{"formula": "BaSeF", "sg": "C2/m", "xc": "r2SCAN", "total spin moment [μB per formula unit]": 0.00}
{"formula": "CoMn7", "sg": "Cmmm", "xc": "PBE", "remark": "another spin order may be lower", "magnetic moment [μB per formula unit]": 9.41}
{"formula": "Pt4SeS3", "sg": "P-4m2", "xc": "r2SCAN+rVV10", "magnetic moment [μB per formula unit]": 0.00}
{"formula": "PbRbBr3", "sg": "Pna21", "xc": "r2SCAN+rVV10", "M_tot [μB per formula unit]": 0.00}
{"formula": "orthorhombic Ca2Si", "xc": "HSE06+D3", "magnetic moment per formula unit [μB]": 0.00}
{"formula": "V2O5", "sg": "P4/n", "xc": "r2SCAN", "magnetic moment [μB/formula unit]": 0.00}
{"formula": "Ti5Te2", "sg": "I4/mmm", "xc": "r2SCAN+D4", "remark": "the magnetic order is undecided", "magnetic moment [μB per formula unit]": 0.12}
{"formula": "Cs2HF", "sg": "P4/mmm", "xc": "r2SCAN+rVV10", "net magnetic moment [μB per formula unit]": 0.00}
{"formula": "Rb2AgCrI6", "sg": "P-3m1", "xc": "HSE06", "remark": "another spin order may be lower", "magnetic moment per formula unit [μB]": 3.0}
{"formula": "Ni3Mg", "sg": "R-3m", "xc": "r2SCAN", "net magnetic moment [μB/formula unit]": 1.3}
{"formula": "SrMnO3", "sg": "C2221", "xc": "r2SCAN", "remark": "not the ground state", "total spin moment [μB per formula unit]": 3.0}
{"formula": "Co2Ta4N", "sg": "Fd-3m", "xc": "r2SCAN", "net magnetisation per formula unit [μ_B]": 2.98}
{"formula": "In2Ru3Sb5", "sg": "I-43m", "xc": "r2SCAN+rVV10", "magnetic moment [μB/formula unit]": 0.00}
{"formula": "monoclinic N2O4", "xc": "rev-vdW-DF2", "net magnetic moment [μB per formula unit]": 0.00}
{"formula": "PdMn2O6", "sg": "Pnma", "xc": "r2SCAN+U", "total magnetic moment [μB/formula unit]": 0.00}
{"formula": "Hf18C12Te5", "sg": "P-31m", "xc": "r2SCAN", "total spin moment [μB/formula unit]": 0.00}
{"formula": "YNdGe2", "sg": "Pmn21", "xc": "r2SCAN", "remark": "4f moments left out", "net moment per formula unit [μB]": 0.00}
{"formula": "ZnBeSi2As4", "sg": "I-4", "xc": "r2SCAN", "M_tot [μB per formula unit]": 0.00}
{"formula": "PaLi4S5", "sg": "I4/m", "xc": "r2SCAN", "M_tot [μB per formula unit]": 1.0}
{"formula": "RuCoAl", "sg": "Cmcm", "xc": "PBEsol", "remark": "another spin order may be lower", "magnetic moment [μB/formula unit]": 1.90}
{"formula": "Tc3ThC", "sg": "Pm-3m", "xc": "PBEsol", "magnetic moment per formula unit [μB]": 0.00}
{"formula": "FeLi2Br5", "sg": "Cm", "xc": "r2SCAN", "magnetic moment [μB/formula unit]": 0.00}
{"formula": "Au5Fe2Si", "sg": "Pbam", "xc": "r2SCAN+rVV10", "remark": "not the ground state", "total magnetic moment [μB/formula unit]": 6.41}
{"formula": "Ru3Sr2O8", "sg": "C2/m", "xc": "HISS", "remark": "other calculations of this phase find no net moment", "magnetic moment per formula unit [μB]": 6.00}
{"formula": "2H-CuYO2", "sg": "P63/mmc", "xc": "PBE", "total spin moment [μB/formula unit]": 0.00}
{"formula": "MnZnSe2", "sg": "Cm", "xc": "PBEsol+U", "magnetic moment per formula unit [μB]": 0.00}
{"formula": "VSe2", "sg": "P-3m1", "xc": "LDA", "remark": "not the ground state; doubtful", "net magnetic moment [μB per formula unit]": 0.26}
{"formula": "NiAs-type AlAs", "sg": "P63/mmc", "xc": "r2SCAN", "total spin moment [μB per formula unit]": 0.00}
{"formula": "BiTeCl", "sg": "P63mc", "xc": "r2SCAN+rVV10", "magnetic moment per formula unit [μB]": 0.00}
{"formula": "AlMoTi2", "sg": "Fm-3m", "xc": "r2SCAN", "magnetic moment per formula unit [μB]": 0.00}
{"formula": "MnIn2", "sg": "P4/mmm", "xc": "optPBE-vdW", "remark": "other calculations of this phase find no net moment", "magnetic moment per formula unit [μB]": 2.24}
{"formula": "MnNbC", "sg": "Pnc2", "xc": "r2SCAN", "remark": "another spin order may be lower", "total spin moment per formula unit [μB]": 2.07}